First-principles data

NaCuC<sub>2</sub> [No. 123], T = 300 K by DFT (r2SCAN) => cubic forces at classical thermal displacements percent of harmonic 17